r²SCAN+U gives FeMoO4 [P21/c] an electron effective mass m_e* at 9° from a of 9.2 mₑ, a m_e*[010] of 11 mₑ and a m_e* (9° from c*) of 24 mₑ. r²SCAN+rVV10 with HSE06 band edges predicts that orthorhombic magnesium silicon nitride (010) on top of orthorhombic disilicon dinitride oxide (110) has a valence band offset ΔE_v (positive if lower in Si2N2O) of 1.23 eV and a conduction band offset ΔE_c (positive if lower in Si2N2O) of 0.166 eV. r²SCAN predicts that Cr3Rh13 [Amm2] (under 16 GPa) (remark: doubtful) has a volume per atom of 12.9 Å^3/atom. G₀W₀@r²SCAN predicts that HgC4N2H14Br4 [P2_1/c] has a calculated G0W0 band gap of 3.46 eV. GGA-PBEsol gives Mg2Cd2S3Se [Cm] a speed of sound (longitudinal, polycrystalline) of 4.543 km s⁻¹, a speed of sound (shear waves, polycrystal) of 2.085 km s⁻¹ and a Debye temperature from elastic wave velocities of 241.0 K. r²SCAN gives V5Ru3 [Cmmm] a n(V 3d) per atom summed over filled states of 3.9, a centroid of the occupied V 3d PDOS (E_F = 0) of -2.40 eV, a n(Ru 4d) per atom summed over filled states of 7.3 and a centroid of the occupied Ru 4d PDOS (E_F = 0) of -3.63 eV. r²SCAN predicts that V5Rh4Pt [P4/mmm] has a N_3d(E_F) of V in states/(eV·V atom) of 1.27, a N_4d(E_F) of Rh in states/(eV·Rh atom) of 0.38 and a N_5d(E_F) of Pt in states/(eV·Pt atom) of 0.19. HSE predicts that Cu2MnTiS4 [I-42m] has a calculated bandgap energy of 1.93 eV. r²SCAN gives GdGa6 [P4/nbm] a volume scaling exponent of the magnetic moment of 0.05 and a bulk modulus (K) of 67.3 GPa. GGA-PBEsol predicts that Pb2MgSnTe4 [R3m] ((11-20) biaxial strain, ε = +2%) has a strain energy per atom of 5.990 meV per atom and a mean biaxial stress (tension positive) of 1.485 GPa. DFT-LDA gives TaNiAs [Pnma] a shear modulus μ of 81 GPa and a Young's modulus (Y) of 219 GPa. MEAM (force field) predicts that CuZr [Pm-3m] (+3% uniaxial strain along [111]) has a lowest optical phonon frequency at Γ (imaginary shown as negative) of 160.5 cm⁻¹. r²SCAN predicts that NaGe2N3 [Cmc2_1] has a N rms displacement from equilibrium along a, ⟨u_a²⟩^(1/2), at 298 K of 0.074 Å, a b-axis RMS displacement of N at 298 K of 0.072 Å and a u_rms of N along c at 298 K of 0.075 Å. HSE predicts that Mg2Cr3O8 [P63mc] has a max abs(m) in Cr atomic spheres of 1.76 μB and a max abs(m) in O atomic spheres of 0.14 μB. r²SCAN gives SrIrGa2 [R-3m] a bare Drude plasma energy of 4.76 eV, a lowest bare plasma energy over all polarisations of 1.55 eV, a lowest plasmon excitation energy of 13.34 eV, a LSPR quality factor −ε′/ε″ (λ = 633 nm) of 0.56, an absorptance averaged over the solar spectrum in the opaque limit of 44 % and a visible light transmission (VLT) through a 10 nm film of 37 %. r²SCAN+U+rVV10 gives (NH4)2TiF5 [Pnma] a magnetic moment of 0.06 μB/atom. r²SCAN gives FeCo2 [I4/mmm] a largest site-resolved magnetic moment of 2.99 μB, a J_s of 2.26 T, an abs((N_↑ − N_↓)/(N_↑ + N_↓)) at E_F of 58 % and an energy of the lowest non-ferromagnetic order relative to the ferromagnetic state of 239 meV per magnetic atom. r²SCAN predicts that AgNpO4 [P2_1/c] has a n(Ag 4d) per atom summed over filled states of 9.8, a centroid of the occupied Ag 4d PDOS (E_VBM = 0) of -1.93 eV, a n(Np 6d) per atom summed over filled states of 1.7, a centroid of the occupied Np 6d PDOS (E_VBM = 0) of -4.53 eV, a n(Np 5f) per atom summed over filled states of 3.6 and a centroid of the occupied Np 5f PDOS (E_VBM = 0) of -2.89 eV. r²SCAN+U gives Ba4Mn2PtO10 [Cmce] an average Bader charge of Ba of 1.60 e, an average Bader charge of Mn of 1.95 e, an average Bader charge of Pt of 1.46 e and an average Bader charge of O of -1.18 e. r²SCAN predicts that YWN3 [Pmc21] has an elastic tensor component C11 of 343 GPa, an elastic tensor component C12 of 181 GPa, an elastic tensor component C13 of 130 GPa, an elastic tensor component C22 of 270 GPa, an elastic tensor component C23 of 71.1 GPa and an elastic tensor component C33 of 202 GPa. r²SCAN gives Sr4Rh2Ga3 [C2/m] a real part of the dielectric constant at a wavelength of 633 nm of -4.8 and an imaginary part of the dielectric function at 633 nm of 10. r²SCAN with HSE06 band edges predicts that Ga vacancy in defect chalcopyrite ZnGa2S4 [I-4] (site 2b at 0 0 0.5) (remark: further charges may be stable) has a ZPL energy for hole capture by the 0 charge state of 1.85 eV and a Franck–Condon relaxation energy on hole trapping by the 0 charge state of 1.60 eV. r²SCAN gives BaAg5Sn7 [Imm2] a total DOS at the Fermi energy calculated with SOC of 0.33 per eV per atom. DD-RSH-CAM predicts that the V_{O} defect in strontium titanium oxide [P4mm] (on the 1b lattice site at 0.5, 0.5, 0.02) (remark: further charges may be stable; By its imaginary polar vibration the perfect crystal would distort at 0 K, and these numbers are for the undistorted form) has an ε(2+/+) − E_v of 4.32 eV, an E_c − ε(2+/+) of 0.00 eV, an ε(+/0) − E_v of 4.32 eV and an E_c − ε(+/0) of 0.00 eV.